Computed values

PET-OMat-S (machine-learned potential) run on Ti2CN in P-3m1, P-3m1-ordered, unlike-pair fraction 33% finished: enthalpy of formation = -1.16 eV atom⁻¹
r²SCAN+D3(BJ) run on CdInGaSe2Te2 in C2 finished: enthalpy of formation = -0.59 eV atom⁻¹
r2SCAN run on PdHgNa2F6 in P1 finished: enthalpy of formation = -2.07 eV atom⁻¹
r2SCAN run on Ni4Co3 in I4/mmm finished: enthalpy of formation = 0.00 eV atom⁻¹
r2SCAN run on Nb4Fe2O13 in C2/m finished: enthalpy of formation = -2.57 eV atom⁻¹
PBEsol run on Sn3Cu2Ag4Au3 in P3m1 finished: enthalpy of formation = 0.10 eV atom⁻¹
r²SCAN+U run on Cu2Na4O3 in Cmcm finished: enthalpy of formation = -1.23 eV atom⁻¹
r2SCAN run on PtRh in P4/mmm finished: enthalpy of formation = -0.02 eV atom⁻¹
MS-B86bl run on PdPtW in Imm2 (remark: doubtful: it includes the strain energy of another functional's geometry) finished: enthalpy of formation = -0.28 eV atom⁻¹
WC run on SbTaO4 in I41/a finished: enthalpy of formation = -2.20 eV atom⁻¹
r2SCAN run on BiY3O3 in C2/m finished: enthalpy of formation = -3.06 eV atom⁻¹
r²SCAN+rVV10 run on Bi6Sn2Ca5 in Pbam finished: enthalpy of formation = -0.72 eV atom⁻¹
HSE06 run on BiLaLi2Se4 in P2/m finished: enthalpy of formation = -1.35 eV atom⁻¹
r2SCAN run on Bi3Np in Pm-3m finished: enthalpy of formation = -0.30 eV atom⁻¹
PET-OMat-S (machine-learned potential) run on Mn3CoFe2 in P2/m (remark: not the ground state) finished: enthalpy of formation = 0.00 eV atom⁻¹
SCAN run on cubic vanadium monoxide finished: enthalpy of formation = -2.33 eV atom⁻¹ [experiment: formation enthalpy -418.4 kJ/mol, or -2.168 eV/atom (298 K)]